Simulation summary

Calculations on Zr5Sn3 (space group P63/mcm) with LAK yield a cell volume per atom of 23.8 Å³/atom.